DFT results

crystal & space group & system & method & remark & result \\
\hline
amorphous Ge37Te56Se7 (at.%) & - & - & r²SCAN+rVV10 & a learned potential made the glass & vibrational entropy at 300 K 5.51 k_B per atom; zero-point energy 21.3 meV/atom \\
Mg2 O5 Y2 & P-3m1, No. 164 & - & PET-MAD, harmonic, at constant volume, on a structure that the potential relaxed and DFT didn't & - & harmonic heat capacity at 298 K by a learned potential 173.7 J/(mol K) \\
Ba1 La2 N6 Ta2 & I4/mmm, No. 139 & - & DFT (r2SCAN) & - & isochoric heat capacity (50 K) 58 J/(mol K); isochoric heat capacity (100 K) 121 J/(mol K); isochoric heat capacity (200 K) 189 J/(mol K); isochoric heat capacity (298 K) 223 J/(mol K); isochoric heat capacity (600 K) 257 J/(mol K); isochoric heat capacity (1000 K) 268 J/(mol K) \\
ordered CoTe0.5Se0.5S & P21, No. 4 & 2:2 superlattice & PBEsol+DMFT & doubtful: the result may owe much to the strain of another method's geometry & electronic heat capacity coefficient γ 10.656 mJ/(mol K²) \\
Al1 Mg2 Ni2 & Immm, No. 71 & shear strain of +4.5% between the [001] and [100] directions & PBEsol+DMFT & - & electronic heat capacity coefficient γ 6.175 mJ/(mol K²) \\
Au4 Bi1 Si1 & Cmcm, No. 63 & - & DFT (r2SCAN) & - & energy above hull 72 meV/atom; cohesive energy 3.38 eV/atom; states at Fermi level 0.30 per eV per atom; unenhanced Sommerfeld coefficient 4.26 mJ/(mol K²); density 13.47 g/cm³; formation energy with spin-orbit coupling 0.066 eV/atom \\
gamma-titanium monoaluminide (TiAl) & - & - & PBEsol+DMFT & - & electronic heat capacity coefficient γ 5.830 mJ/(mol K²) \\
O7 Te3 Tl2 & P-1, No. 2 & - & DFT (r2SCAN) & - & isochoric heat capacity (50 K) 90 J/(mol K); isochoric heat capacity (100 K) 149 J/(mol K); isochoric heat capacity (200 K) 214 J/(mol K); isochoric heat capacity (298 K) 247 J/(mol K); isochoric heat capacity (600 K) 282 J/(mol K); isochoric heat capacity (1000 K) 293 J/(mol K) \\
Cr1 Ir2 Na2 S6 & C2/m, No. 12 & - & DFT (r2SCAN) & - & energy above hull 71 meV/atom; cohesive energy 4.27 eV/atom; states at Fermi level 0.46 per eV per atom; unenhanced Sommerfeld coefficient 11.9 mJ/(mol K²); density 5.27 g/cm³; formation energy with spin-orbit coupling -0.859 eV/atom \\
Ba2 Ge1 La1 Se5 & Cmc21, No. 36 & - & r²SCAN+rVV10 & - & energy above hull 39 meV/atom; cohesive energy 4.74 eV/atom; states at Fermi level 0.04 per eV per atom; unenhanced Sommerfeld coefficient 0.99 mJ/(mol K²); density 5.30 g/cm³ \\
La2 Si2 Sn1 & Cmmm, No. 65 & - & DFT (r2SCAN) & - & energy above hull 8 meV/atom; cohesive energy 4.88 eV/atom; states at Fermi level 0.55 per eV per atom; unenhanced Sommerfeld coefficient 6.45 mJ/(mol K²); density 5.89 g/cm³; formation energy with spin-orbit coupling -0.790 eV/atom \\
La5Cu3 & P4/mmm & - & DFT (r2SCAN) & - & energy above hull 40 meV/atom; cohesive energy 4.00 eV/atom; states at Fermi level 0.94 per eV per atom; unenhanced Sommerfeld coefficient 17.76 mJ/(mol K²); density 6.62 g/cm³ \\
Co1 In6 & P4/mmm, No. 123 & - & PBEsol+DMFT & - & electronic heat capacity coefficient γ 13.440 mJ/(mol K²) \\
Co4 Ga1 Sb12 & Im-3, No. 204 & - & DFT (r2SCAN) & - & energy above hull 77 meV/atom; cohesive energy 3.15 eV/atom; states at Fermi level 0.37 per eV per atom; unenhanced Sommerfeld coefficient 14.8 mJ/(mol K²); density 7.78 g/cm³; formation energy with spin-orbit coupling -0.071 eV/atom \\
TiNb & Pm-3m & - & DFT (PBEsol) & - & mean linear thermal expansion coefficient at 300 K 12.55 10⁻⁶/K; mean Grüneisen parameter at 300 K 2.189; heat capacity at constant pressure at 300 K 51.82 J/(mol K); entropy at 298.15 K 81.20 J/(mol K) \\
YPd2Al & P63/mmc & - & PBEsol+DMFT & - & electronic heat capacity coefficient γ 4.896 mJ/(mol K²) \\
Ca1 Ga3 Y1 & Cmcm, No. 63 & - & DFT (r2SCAN) & - & energy above hull 2 meV/atom; cohesive energy 3.62 eV/atom; states at Fermi level 0.42 per eV per atom; unenhanced Sommerfeld coefficient 4.90 mJ/(mol K²); density 4.92 g/cm³ \\
C2 N3 Ti4 W1 & R3m, No. 160 & - & PBEsol+DMFT & - & electronic heat capacity coefficient γ 9.96 mJ/(mol K²) \\
Cr1 Ni9 Ti2 & P4/mmm, No. 123 & - & DFT (r2SCAN) & - & energy above hull 28 meV/atom; cohesive energy 4.84 eV/atom; states at Fermi level 0.72 per eV per atom; unenhanced Sommerfeld coefficient 20.3 mJ/(mol K²); density 8.30 g/cm³ \\
Ba5 O2 P2 & Fmmm, No. 69 & - & r²SCAN+rVV10 & - & isochoric heat capacity (50 K) 97.2 J/(mol K); isochoric heat capacity (100 K) 158.4 J/(mol K); isochoric heat capacity (200 K) 200.7 J/(mol K); isochoric heat capacity (298 K) 212.4 J/(mol K); isochoric heat capacity (600 K) 221.4 J/(mol K); isochoric heat capacity (1000 K) 223.2 J/(mol K) \\
Al9 Ni4 Pt2 & R3, No. 146 & - & PBEsol+DMFT & - & electronic heat capacity coefficient γ 9.57 mJ/(mol K²) \\
amorphous HfO2–Ga2O3 (82.4 mol% HfO2, 17.6 mol% Ga2O3) & - & - & r²SCAN+rVV10 & a learned potential made the glass & vibrational entropy at 300 K 2.43 k_B per atom; zero-point energy 68.3 meV/atom \\
Be1 Cs2 Te2 & Ibam, No. 72 & - & r²SCAN+rVV10 & - & isochoric heat capacity (50 K) 71.5 J/(mol K); isochoric heat capacity (100 K) 94.5 J/(mol K); isochoric heat capacity (200 K) 111.5 J/(mol K); isochoric heat capacity (298 K) 118.0 J/(mol K); isochoric heat capacity (600 K) 123.0 J/(mol K); isochoric heat capacity (1000 K) 124.0 J/(mol K) \\
As2 Se6 Te1 & C2/m, No. 12 & - & r²SCAN+rVV10 & - & energy above hull 80 meV/atom; cohesive energy 2.76 eV/atom; states at Fermi level 0.43 per eV per atom; unenhanced Sommerfeld coefficient 9.09 mJ/(mol K²); density 5.71 g/cm³; formation energy with spin-orbit coupling 0.003 eV/atom \\
Pd2 Pt1 Sc8 & C2/m, No. 12 & - & DFT (r2SCAN) & - & energy above hull 27 meV/atom; cohesive energy 4.81 eV/atom; states at Fermi level 0.70 per eV per atom; unenhanced Sommerfeld coefficient 18.1 mJ/(mol K²); density 5.52 g/cm³; formation energy with spin-orbit coupling -0.619 eV/atom \\
As1 Os1 Pd1 & F-43m, No. 216 & - & PBEsol+DMFT & - & electronic heat capacity coefficient γ 3.036 mJ/(mol K²) \\
Zr5NbZn4 & P4/mmm & - & DFT (r2SCAN) & - & energy above hull 29 meV/atom; cohesive energy 4.31 eV/atom; states at Fermi level 0.67 per eV per atom; unenhanced Sommerfeld coefficient 15.9 mJ/(mol K²); density 7.14 g/cm³ \\
BaTaSbO6 & P-31c & - & DFT (r2SCAN) & - & vibrational entropy (50 K) 23.4 J/(mol K); vibrational entropy (100 K) 63.9 J/(mol K); vibrational entropy (200 K) 136.8 J/(mol K); vibrational entropy (298 K) 198.0 J/(mol K); vibrational entropy (600 K) 332.1 J/(mol K); vibrational entropy (1000 K) 441.0 J/(mol K) \\
Ga2 Y1 & I41/amd, No. 141 & - & DFT (r2SCAN) & - & energy above hull 14 meV/atom; cohesive energy 4.03 eV/atom; states at Fermi level 0.43 per eV per atom; unenhanced Sommerfeld coefficient 3.09 mJ/(mol K²); density 6.06 g/cm³ \\
Co6 Mn1 Pt1 & Pmm2, No. 25 & - & PBEsol+DMFT & - & electronic heat capacity coefficient γ 98.40 mJ/(mol K²) \\
Co1 Mo1 P5 Pd3 & P21, No. 4 & - & a learned potential, harmonic, on a structure that the potential relaxed and DFT didn't & - & ratio of the lowest phonon gap's upper edge to its lower (1 if there is no gap) by a learned potential 1; zero-point energy by a learned potential 45.8 meV per atom; vibrational entropy at 298 K by a learned potential 267 J/(mol K) \\
La2Ni4Ga3 & Cmce & - & DFT (r2SCAN) & - & energy above hull 78 meV/atom; cohesive energy 4.36 eV/atom; states at Fermi level 0.71 per eV per atom; unenhanced Sommerfeld coefficient 15.03 mJ/(mol K²); density 7.97 g/cm³ \\